Computed values

r²SCAN gives TaZnPd6 [P-6m2] a volume of the conventional unit cell of 119.1 Å³ and a number of atoms in the cell of 8.
r²SCAN gives TaTi [P4/nmm] a volume of the conventional unit cell (4 atoms) of 70.74 Å³ and a volume per atom of 17.68 Å³.